| compound | symmetry | system | method | remark | result |
|---|---|---|---|---|---|
| orthorhombic Sn7GeO16 | Immm, No. 71 | aluminum dopant on a germanium site (Al_Ge) | DD-RSH-CAM | further charges may be stable | charge-state transition level (0/-1) referenced to the VBM 1.94 eV; charge-state transition level (0/-1) under the CBM 2.20 eV |
| orthorhombic Bi2O2(SeO4) | Ccce, No. 68 | nitrogen dopant on an oxygen site (N_O), Wyck. 16i, x/a = 0.16, y/b = 0.18, z/c = 0.41 | hybrid DFT (HSE06) | further charges may be stable | charge-state transition level (+3/-1) referenced to the VBM 1.95 eV; charge-state transition level (+3/-1) under the CBM 1.58 eV |
| SrZnSn(PO4)2 | P-1 | O vacancy, site 2i at 0.17 0.49 0.39 | hybrid DFT (HSE06) | further charges may be stable | charge-state transition level (+2/0) referenced to the VBM 1.99 eV; charge-state transition level (+2/0) under the CBM 2.54 eV |
| tetragonal strontium gallium tantalate | I4/m, No. 87 | tantalum antisite on the gallium site (Ta_Ga) | hybrid DFT (HSE06) | - | charge-state transition level (+2/+1) referenced to the VBM 4.60 eV; charge-state transition level (+2/+1) under the CBM 1.06 eV; charge-state transition level (+1/0) referenced to the VBM 4.83 eV; charge-state transition level (+1/0) under the CBM 0.83 eV; charge-state transition level (0/-1) referenced to the VBM 5.04 eV; charge-state transition level (0/-1) under the CBM 0.63 eV |
| NaTa3O8 | Ibam | interstitial H | DD-RSH-CAM | - | charge-state transition level (+1/-1) referenced to the VBM 4.97 eV; charge-state transition level (+1/-1) under the CBM 0.25 eV |
| trigonal RhSF | P3m1, No. 156 | chlorine dopant on a sulfur site (Cl_S) | r2SCAN+rVV10 with HSE06 band edges | - | charge-state transition level (+1/0) referenced to the VBM 1.28 eV; charge-state transition level (+1/0) under the CBM 0.77 eV; charge-state transition level (0/-1) referenced to the VBM 1.78 eV; charge-state transition level (0/-1) under the CBM 0.27 eV |
| orthorhombic scandium(III) molybdate | - | carbon dopant on an oxygen site (C_O), 8d site (0.17, 0.36, 0.2) | hybrid DFT (HSE06) | further charges may be stable | charge-state transition level (+1/0) referenced to the VBM 3.48 eV; charge-state transition level (+1/0) under the CBM 1.66 eV; charge-state transition level (0/-1) referenced to the VBM 3.75 eV; charge-state transition level (0/-1) under the CBM 1.40 eV; charge-state transition level (-1/-2) referenced to the VBM 4.34 eV; charge-state transition level (-1/-2) under the CBM 0.80 eV |
| massicot (lead monoxide) | - | carbon dopant on an oxygen site (C_O) | DD-RSH-CAM | - | charge-state transition level (+4/+3) referenced to the VBM 0.87 eV; charge-state transition level (+4/+3) under the CBM 2.51 eV |
| Li2CaGeO4 | I-42m | Na on Ca's site | r2SCAN with HSE06 band edges | further charges may be stable | charge-state transition level (0/-1) referenced to the VBM 1.22 eV; charge-state transition level (0/-1) under the CBM 4.95 eV |
| monoclinic zirconium oxide | - | yttrium–silicon complex (Y_Zr–Si_Zr) | hybrid DFT (HSE06) | - | charge-state transition level (0/-1) referenced to the VBM 0.83 eV; charge-state transition level (0/-1) under the CBM 4.38 eV |
| monoclinic LuY3O6 | C2, No. 5 | magnesium dopant on an yttrium site (Mg_Y), Wyckoff 4c, x = 0.0, y = 0.28, z = 0.25 | hybrid DFT (HSE06) | - | charge-state transition level (+1/-1) referenced to the VBM 0.82 eV; charge-state transition level (+1/-1) under the CBM 4.77 eV |
| Sr2CuGaO3S | P4/nmm | S vacancy | hybrid DFT (HSE06) | further charges may be stable | charge-state transition level (+2/0) referenced to the VBM 0.51 eV; charge-state transition level (+2/0) under the CBM 1.56 eV |
| monoclinic YIn3S6 | P2_1/m, No. 11 | sulfur antisite on the indium site (S_In), on the 2e position, fractional coordinates 0.6, 0.25, 0.17 | r2SCAN with HSE06 band edges | - | charge-state transition level (+3/+1) referenced to the VBM 0.52 eV; charge-state transition level (+3/+1) under the CBM 1.45 eV; charge-state transition level (+1/-1) referenced to the VBM 0.80 eV; charge-state transition level (+1/-1) under the CBM 1.17 eV |
| CaZn2Sb2 | P-3m1 | Li on Ca's site | r2SCAN+rVV10 with HSE06 band edges | - | charge-state transition level (0/-1) referenced to the VBM 0.01 eV; charge-state transition level (0/-1) under the CBM 0.49 eV |
| Ruddlesden–Popper Ba3Sn2O7 | - | tin vacancy defect (v_Sn) | hybrid DFT (HSE06) | further charges may be stable | charge-state transition level (-1/-3) referenced to the VBM 1.70 eV; charge-state transition level (-1/-3) under the CBM 1.84 eV; charge-state transition level (-3/-4) referenced to the VBM 2.16 eV; charge-state transition level (-3/-4) under the CBM 1.38 eV |
| SrZr(PO4)2 | P-1 | Sr on Zr's site | r2SCAN with HSE06 band edges | further charges may be stable | charge-state transition level (-1/-2) referenced to the VBM 2.24 eV; charge-state transition level (-1/-2) under the CBM 3.85 eV |
| orthorhombic Sr2TaN3 | Cmc2_1, No. 36 | hydrogen interstitial (H_i) | r2SCAN with HSE06 band edges | - | charge-state transition level (+1/-1) referenced to the VBM 2.24 eV; charge-state transition level (+1/-1) under the CBM 1.04 eV |
| monoclinic Ba2Sn3O8 | C2/m, No. 12 | lanthanum dopant on a barium site (La_Ba) | hybrid DFT (HSE06) | further charges may be stable | charge-state transition level (+1/0) referenced to the VBM 3.81 eV; charge-state transition level (+1/0) under the CBM 0.05 eV |
| AgZnPO4 | P21/c | Sr on Ag's site | hybrid DFT (HSE06) | - | charge-state transition level (+1/-1) referenced to the VBM 3.32 eV; charge-state transition level (+1/-1) under the CBM 0.27 eV |
| BaCu6Ge2S8 | Pbcm | F on S's site, site 4d at 0.42 0.77 0.25 | hybrid DFT (HSE06) | - | charge-state transition level (+1/-1) referenced to the VBM 1.12 eV; charge-state transition level (+1/-1) under the CBM 0.97 eV |
| tetragonal strontium tungsten oxide | P4/nbm, No. 125 | nitrogen dopant on an oxygen site (N_O) | hybrid DFT (HSE06) | further charges may be stable | charge-state transition level (+3/+2) referenced to the VBM 1.02 eV; charge-state transition level (+3/+2) under the CBM 4.32 eV; charge-state transition level (+2/+1) referenced to the VBM 1.35 eV; charge-state transition level (+2/+1) under the CBM 3.99 eV; charge-state transition level (+1/0) referenced to the VBM 2.41 eV; charge-state transition level (+1/0) under the CBM 2.93 eV |
| hexagonal Rb3Sb | P63/mmc | interstitial H | hybrid DFT (HSE06) | - | charge-state transition level (+1/0) referenced to the VBM 0.63 eV; charge-state transition level (+1/0) under the CBM 0.02 eV |
| cubic diamond (carbon) | - | nitrogen interstitial (N_i) | DD-RSH-CAM | - | charge-state transition level (+1/0) referenced to the VBM 0.88 eV; charge-state transition level (+1/0) under the CBM 4.69 eV; charge-state transition level (0/-1) referenced to the VBM 4.22 eV; charge-state transition level (0/-1) under the CBM 1.35 eV |
| BN | P63/mmc | N vacancy | r2SCAN+rVV10 with HSE06 band edges | The perfect crystal gains by a distortion that a defect or a carrier set off in another calculation, so it is probably unstable at 0 K, and these numbers are for the undistorted form; From another starting structure this defect rearranged the whole cell, so a lower form exists, its energies are upper limits, and its levels may be wrong | charge-state transition level (+1/0) referenced to the VBM 2.82 eV; charge-state transition level (+1/0) under the CBM 1.95 eV; charge-state transition level (0/-1) referenced to the VBM 3.98 eV; charge-state transition level (0/-1) under the CBM 0.78 eV |